Calculated properties

r2SCAN meta-GGA predicts that rhombohedral Ti2InN [R-3m, #166] has a shear modulus G of 81.5 GPa, a tensile modulus of 206 GPa, a Poisson's coefficient ν of 0.26, a mass per unit volume of 6.50 g cm⁻³, an inverse volume compressibility of 142 GPa and a universal anisotropy index (5G_V/GR + KV/KR − 6) of 0.46. Experimentally, Ti2InN (hexagonal, P63/mmc) has a density of 6.54 g/cm³ (X-ray density).

r2SCAN meta-GGA gives tetragonal Sc4Mg5Zr [P4/mmm, #123] a shear modulus G of 30.8 GPa, a tensile modulus of 78.0 GPa, a Poisson's coefficient ν of 0.27, a mass per unit volume of 2.84 g cm⁻³, an inverse volume compressibility of 55.7 GPa and a universal anisotropy index (5G_V/GR + KV/KR − 6) of 5.0.

r²SCAN+rVV10 gives orthorhombic CsBeCrSe3 [Cmcm, #63] (300 K) a median heat-carrier speed in the least thermally conductive direction of 1.6 km/s and a median phonon lifetime (heat-carrying modes, minimum-κ direction) of 21 ps.

r2SCAN meta-GGA predicts that LaYPd4Ga2 [P-6m2] has a La 5d electron count per atom (filled states) of 2.0, an EF-referenced center of mass of the occupied La 5d partial DOS of -2.51 eV, a La 4f electron count per atom (filled states) of 0.2, an EF-referenced center of mass of the occupied La 4f partial DOS of -2.37 eV, an Y 4d electron count per atom (filled states) of 1.9 and an EF-referenced center of mass of the occupied Y 4d partial DOS of -2.69 eV.

r2SCAN meta-GGA gives monoclinic RhTi6S12 [C2/m, #12] an imaginary part of the interband dielectric function at 3 eV of 7.3 and an imaginary part of the interband dielectric function at 5 eV of 8.8.

r²SCAN+rVV10 gives a film of Cu3NbS4 (110) on HgCdTe2 (100) [zincblende (110)] a shortest distance across the interface of 2.48 Å.

GGA-PBEsol predicts that ThSe [Fm-3m] has a mass per unit volume of 10.20 g cm⁻³, an E_hull (compound itself excluded from the hull) of -92 meV per atom and a N(EF) of 0.74 per eV per atom. In experiments on ThSe (Fm-3m), the density is 10.2 g/cm³ (NaCl type, X-ray density, X-ray diffraction).

r²SCAN with HSE06 band edges predicts that V_Zn in monoclinic Zn3TeS2 [Cc, #9] (Wyck. 4a, frac. coords. 0.04 0.24 0.5) has a trap level Et − Ev (−/2−) of 1.06 eV and a trap depth Ec − Et (−/2−) of 1.52 eV.

HSE06 hybrid DFT gives Si_P in cubic magnesium phosphide (Wyck. 8a, frac. coords. 0 0 0) a trap level Et − Ev (3+/0) of 0.54 eV, a trap depth Ec − Et (3+/0) of 1.70 eV, a trap level Et − Ev (0/−) of 0.89 eV and a trap depth Ec − Et (0/−) of 1.35 eV.

r2SCAN meta-GGA gives V_N⁰ in CuAu-ordered GaAlN2 (nitrogen-rich environment) a formation energy of the unrelaxed defect of 5.35 eV and a variation of the total magnetic moment of 1 Bohr magnetons.

r²SCAN+rVV10 gives cubic Cs2YbCuCl6 [Fm-3m, #225] a density of states at the Fermi level with spin-orbit coupling of 0.57 per eV per atom.

r2SCAN meta-GGA predicts that triclinic GaMo3O6 [P-1, #2] has a net spin moment of 0.00 μB/atom.

r2SCAN meta-GGA gives monoclinic MoRu5 [Cm, #8] a single-crystal elastic constant C44 of 174 GPa, a single-crystal elastic constant C55 of 197 GPa, a single-crystal elastic constant C66 of 179 GPa, a single-crystal elastic constant C15 of -24.0 GPa, a single-crystal elastic constant C25 of 6.0 GPa and a single-crystal elastic constant C35 of -5.8 GPa.

r²SCAN+D3(BJ)-ATM predicts that rhombohedral KRb2Cu3AsP [R3m, #160] has a formation energy of -0.36 eV atom⁻¹.

r2SCAN meta-GGA gives rhombohedral Ba3Ru2O9 [R-3c, #167] an rms vibrational amplitude of barium along a single axis at T = 0 K of 0.040 Å, an rms vibrational amplitude of ruthenium along a single axis at T = 0 K of 0.034 Å and an rms vibrational amplitude of oxygen along a single axis at T = 0 K of 0.063 Å.

HSE06 hybrid DFT gives conduction electrons in monoclinic Sn2WO5 [P2_1/c, #14] a 300 K Seebeck coefficient when doped to 1e+18 carriers per cubic centimeter of -588 μV/K, a 300 K Seebeck coefficient when doped to 1e+19 carriers per cubic centimeter of -390 μV/K, a 300 K Seebeck coefficient when doped to 1e+20 carriers per cubic centimeter of -198 μV/K and a 300 K Seebeck coefficient when doped to 1e+21 carriers per cubic centimeter of -44 μV/K.

r2SCAN meta-GGA gives rhombohedral Zr2Mn3Ir [R-3m, #166] a bulk modulus K of 128 GPa.

r2SCAN meta-GGA predicts that trigonal thulium oxyselenide [P-3m1, #164] has a conduction-band effective mass of 0.61 m_0.

r2SCAN meta-GGA predicts that orthorhombic ZrTi2Te [Cmcm, #63] has a Te 5p electron count per atom (filled states) of 4.3 and an EF-referenced center of mass of the occupied Te 5p partial DOS of -5.44 eV.

r2SCAN meta-GGA gives europium-151 Mössbauer spectra of tetragonal EuAcMg2 [P4/mmm, #123] an isomeric shift of Eu referred to EuF3 of -7.3 mm/s, a nuclear quadrupole coupling constant of europium of 0.77 mm/s, a Eu-site Vzz of 0.61 ×10²¹ V/m² and a η of the EFG at Eu of 0.00.

r2SCAN meta-GGA predicts that matlockite-type SrClF [P4/nmm] has a ratio of bulk to shear moduli (K/G) of 1.97, a longitudinal wave speed cL of 4.79 km/s, a transverse sound velocity of 2.64 km/s, an average sound velocity of 2.94 km/s, a Debye temperature θD of 323 K and a minimum lattice thermal conductivity of 0.77 W m⁻¹ K⁻¹.

GW (G0W0 from r²SCAN) predicts that Cd2SiGePAs3 [P1] has a calculated energy band gap of 1.29 eV.

r²SCAN+rVV10 predicts that monoclinic C7H4N2O2Se [P2_1, #4] has a first-neighbor distance r(C–H) of 1.08 Å, a first-neighbor distance r(C–N) of 1.16 Å, a first-neighbor distance r(O–N) of 1.23 Å, a shortest C–C distance of 1.38 Å and a first-neighbor distance r(C–Se) of 1.83 Å.

r2SCAN meta-GGA predicts that tetragonal AgSiBO4 [I-4, #82] has a powder d_eff of 0.57 pm/V, a maximum SHG coefficient d for parallel pump and harmonic polarizations of 0.77 pm/V and a Miller coefficient of 0.068 pm/V.

HSE06 hybrid DFT gives rhombohedral bismuth ferrite [R3c, #161] a calculated minimum direct band gap of 3.47 eV and a calculated energy gap including spin-orbit interaction of 3.35 eV.

HSE06+SOC predicts that conduction electrons in 6H-perovskite Ba3MgSb2O9 has a 900 K Seebeck coefficient when doped to 1e+18 carriers per cubic centimeter of -518 μV/K, a 900 K Seebeck coefficient when doped to 1e+19 carriers per cubic centimeter of -322 μV/K and a 900 K Seebeck coefficient when doped to 1e+20 carriers per cubic centimeter of -141 μV/K.

r2SCAN meta-GGA gives Ir2PdAl8 [Immm] an imaginary part of the interband dielectric function at 0.5 eV of 33, an imaginary part of the interband dielectric function at 0.75 eV of 27, an imaginary part of the interband dielectric function at 1 eV of 23, an imaginary part of the interband dielectric function at 1.25 eV of 28, an imaginary part of the interband dielectric function at 1.5 eV of 27 and an imaginary part of the interband dielectric function at 2 eV of 23.

r²SCAN+rVV10 gives monoclinic RbKBe2Cl6 [C2/c, #15] an average Rb Bader charge of 0.88 e, an average K Bader charge of 0.88 e, an average Be Bader charge of 1.72 e and an average Cl Bader charge of -0.87 e.

r²SCAN+rVV10 gives a film of TiSi2 (021) [Cmcm] on cubic BN (110) a shortest distance across the interface of 1.78 Å and a dipole-induced potential shift at the interface of -0.07 eV.

r²SCAN+rVV10 gives cubic K8AlSb4 [Fd-3m, #227] an average Bader volume of K of 25.2 Å^3, an average Bader volume of Al of 12.8 Å^3 and an average Bader volume of Sb of 65.5 Å^3.

r2SCAN meta-GGA gives tetragonal Mn2Pt9Ga [P4/mmm, #123] a density of states at the Fermi level with spin-orbit coupling of 0.71 per eV per atom.

r²SCAN with HSE06 band edges predicts that the Si (110)–CaSi interface, with segregated Ga (remark: this method failed its lab check) has a Schottky barrier to the conduction band of 0.84 eV and a Schottky barrier to the valence band of 0.27 eV.